Calculated properties

TlPbSbCl6 (space group P-31c) was studied in r2SCAN+rVV10, where its electron density-of-states effective mass equals 0.78 m_e, its CB effective density of states at 300 K equals 1.7e+19 per cm³, its gap to the next-higher conduction band equals 0.15 eV, its hole effective mass equals 0.83 m_e, its m_dh* equals 0.79 m_e and its effective valence band density of states (300 K) equals 1.8e+19 per cm³.
cubic U₃PbCs₄S₁₂ (space group Im-3m) was studied in r2SCAN+rVV10, where its electron density-of-states effective mass equals 8.1 m_e, its CB effective density of states at 300 K equals 5.8e+20 per cm³, its gap to the next-higher conduction band equals 0.00 eV, its hole effective mass equals 0.67 m_e, its m_dh* equals 3.3 m_e and its effective valence band density of states (300 K) equals 1.5e+20 per cm³.
trigonal PaCsH₂F₈ (space group P-3) was studied in r2SCAN, where its electron density-of-states effective mass equals 36 m_e, its CB effective density of states at 300 K equals 5.5e+21 per cm³, its gap to the next-higher conduction band equals 0.46 eV, its hole effective mass equals 15 m_e, its m_dh* equals 23 m_e and its effective valence band density of states (300 K) equals 2.8e+21 per cm³.
rhombohedral CaTiSbP₃O₁₂ (space group R3c) was studied in r2SCAN, where its electron density-of-states effective mass equals 14 m_e, its CB effective density of states at 300 K equals 1.3e+21 per cm³, its gap to the next-higher conduction band equals 0.00 eV, its hole effective mass equals 13 m_e, its m_dh* equals 19 m_e and its effective valence band density of states (300 K) equals 2.1e+21 per cm³.
Within r2SCAN+rVV10, monoclinic HoNdCl₃ (space group C2/m) is found to have an electron density-of-states effective mass of 4.6 m_e, a CB effective density of states at 300 K of 2.5e+20 per cm³, a gap to the next-higher conduction band of 0.03 eV, a hole effective mass of 2.1 m_e, a m_dh* of 5.1 m_e and an effective valence band density of states (300 K) of 2.9e+20 per cm³.
monoclinic ZrBa₂Se₄ (space group P2₁/m) was studied in r2SCAN+rVV10, where its electron density-of-states effective mass equals 0.77 m_e, its CB effective density of states at 300 K equals 1.7e+19 per cm³, its gap to the next-higher conduction band equals 0.43 eV, its hole effective mass equals 1.2 m_e, its m_dh* equals 2.1 m_e and its effective valence band density of states (300 K) equals 7.5e+19 per cm³.
Within r2SCAN, hexagonal EuKO₂ (space group P6₃/mmc) is found to have an electron density-of-states effective mass of 8.4 m_e, a CB effective density of states at 300 K of 6.1e+20 per cm³, a CB1–CB2 separation within the CBM spin channel of 0.00 eV, a separation between the spin-up and spin-down conduction band minima of 3.18 eV, a hole effective mass of 2.3 m_e and a m_dh* of 4.1 m_e.
Within r2SCAN+rVV10, tetragonal Li₂KAsSe₄ (space group I-42m) is found to have an electron density-of-states effective mass of 0.51 m_e, a CB effective density of states at 300 K of 9.1e+18 per cm³, a gap to the next-higher conduction band of 2.42 eV, a hole effective mass of 1.6 m_e, a m_dh* of 1.5 m_e and an effective valence band density of states (300 K) of 4.5e+19 per cm³.
orthorhombic WCaON₂ (space group Pmc2₁) was studied in r2SCAN, where its electron density-of-states effective mass equals 3.5 m_e, its CB effective density of states at 300 K equals 1.7e+20 per cm³, its gap to the next-higher conduction band equals 0.52 eV, its hole effective mass equals 1.1 m_e, its m_dh* equals 2.5 m_e and its effective valence band density of states (300 K) equals 9.8e+19 per cm³.
monoclinic ZnBa₂PN (space group P2₁/m) was studied in r2SCAN+rVV10, where its electron density-of-states effective mass equals 2.3 m_e, its CB effective density of states at 300 K equals 8.8e+19 per cm³, its gap to the next-higher conduction band equals 0.00 eV, its hole effective mass equals 0.40 m_e, its m_dh* equals 1.4 m_e and its effective valence band density of states (300 K) equals 4.1e+19 per cm³.
Within r2SCAN+rVV10, C4H8N2O3 (space group P21/c) is found to have an electron density-of-states effective mass of 2.4 m_e, a CB effective density of states at 300 K of 9.1e+19 per cm³, a gap to the next-higher conduction band of 0.24 eV, a hole effective mass of 16 m_e, a m_dh* of 13 m_e and an effective valence band density of states (300 K) of 1.1e+21 per cm³.
cubic RhAgRb₂F₆ (space group Fm-3m) was studied in r2SCAN, where its electron density-of-states effective mass equals 2.1 m_e, its CB effective density of states at 300 K equals 7.7e+19 per cm³, its gap to the next-higher conduction band equals 1.01 eV, its hole effective mass equals 20 m_e, its m_dh* equals 30 m_e and its effective valence band density of states (300 K) equals 4.2e+21 per cm³.
Within r2SCAN+rVV10, orthorhombic C₆H₂K₂N₂O₄ (space group Pnma) is found to have an electron density-of-states effective mass of 1.9 m_e, a CB effective density of states at 300 K of 6.6e+19 per cm³, a gap to the next-higher conduction band of 0.00 eV, a hole effective mass of 8.1 m_e, a m_dh* of 8.5 m_e and an effective valence band density of states (300 K) of 6.2e+20 per cm³.
rhombohedral W₃ThCs₂O₁₂ (space group R-3m) was studied in r2SCAN, where its electron density-of-states effective mass equals 4.5 m_e, its CB effective density of states at 300 K equals 2.4e+20 per cm³, its gap to the next-higher conduction band equals 0.00 eV, its hole effective mass equals 2.2 m_e, its m_dh* equals 2.4 m_e and its effective valence band density of states (300 K) equals 9.4e+19 per cm³.
C18H32CdN6O8 (space group C2) was studied in r2SCAN+rVV10, where its electron density-of-states effective mass equals 9.2 m_e, its CB effective density of states at 300 K equals 7e+20 per cm³, its gap to the next-higher conduction band equals 0.00 eV, its hole effective mass equals 12 m_e, its m_dh* equals 10 m_e and its effective valence band density of states (300 K) equals 7.9e+20 per cm³.
Within r2SCAN+rVV10, tetragonal MnLiCsSe₂ (space group I-4m2) is found to have an electron density-of-states effective mass of 2.9 m_e, a CB effective density of states at 300 K of 1.2e+20 per cm³, a CB1–CB2 separation within the CBM spin channel of 0.00 eV, a hole effective mass of 1.1 m_e, a m_dh* of 1.1 m_e and an effective valence band density of states (300 K) of 2.8e+19 per cm³.
high-pressure orthorhombic iron tetraphosphide was studied in r2SCAN, where its electron density-of-states effective mass equals 1.3 m_e, its CB effective density of states at 300 K equals 3.5e+19 per cm³, its gap to the next-higher conduction band equals 0.00 eV, its hole effective mass equals 0.96 m_e, its m_dh* equals 1.8 m_e and its effective valence band density of states (300 K) equals 6.1e+19 per cm³.
Within r2SCAN, monoclinic SnNaK₂F₈ (space group P2/m) is found to have an electron density-of-states effective mass of 21 m_e, a CB effective density of states at 300 K of 2.4e+21 per cm³, a CB1–CB2 separation within the CBM spin channel of 3.77 eV, a separation between the spin-up and spin-down conduction band minima of 3.81 eV, a m_dh* of 18 m_e and an effective valence band density of states (300 K) of 1.9e+21 per cm³.
Within r2SCAN, Zr₂Am₂O₇ pyrochlore is found to have an electron density-of-states effective mass of 5.0 m_e, a CB effective density of states at 300 K of 2.8e+20 per cm³, a CB1–CB2 separation within the CBM spin channel of 0.04 eV, a separation between the spin-up and spin-down conduction band minima of 1.16 eV, a hole effective mass of 5.2 m_e and a m_dh* of 7.6 m_e.
Within r2SCAN+rVV10, orthorhombic AlBa₃As₃ (space group Pnma) is found to have an electron density-of-states effective mass of 0.50 m_e, a CB effective density of states at 300 K of 9e+18 per cm³, a gap to the next-higher conduction band of 0.19 eV, a hole effective mass of 1.1 m_e, a m_dh* of 2.6 m_e and an effective valence band density of states (300 K) of 1e+20 per cm³.
Within r2SCAN+rVV10, monoclinic ordered Cs₁.₅K₀.₅NpSe₃ (space group C2/m) is found to have an electron density-of-states effective mass of 14 m_e, a CB effective density of states at 300 K of 1.4e+21 per cm³, a CB1–CB2 separation within the CBM spin channel of 0.10 eV, a hole effective mass of 1.9 m_e, a m_dh* of 2.1 m_e and an effective valence band density of states (300 K) of 7.9e+19 per cm³.
Within r2SCAN, Cs6BaF8 (space group Fm-3m) is found to have an electron density-of-states effective mass of 0.58 m_e, a CB effective density of states at 300 K of 1.1e+19 per cm³, a gap to the next-higher conduction band of 0.79 eV, a hole effective mass of 2.5 m_e, a m_dh* of 11 m_e and an effective valence band density of states (300 K) of 8.9e+20 per cm³.
Within r2SCAN, trigonal PdBaTeO₆ (space group P312) is found to have an electron density-of-states effective mass of 3.5 m_e, a CB effective density of states at 300 K of 1.6e+20 per cm³, a gap to the next-higher conduction band of 0.50 eV, a hole effective mass of 4.4 m_e, a m_dh* of 5.7 m_e and an effective valence band density of states (300 K) of 3.4e+20 per cm³.
Within r2SCAN+rVV10, trigonal ordered Ga₀.₅Al₀.₅Se₀.₅S₀.₅ (space group P3m1) is found to have an electron density-of-states effective mass of 1.4 m_e, a CB effective density of states at 300 K of 4e+19 per cm³, a gap to the next-higher conduction band of 0.97 eV, a hole effective mass of 0.57 m_e, a m_dh* of 1.4 m_e and an effective valence band density of states (300 K) of 4.3e+19 per cm³.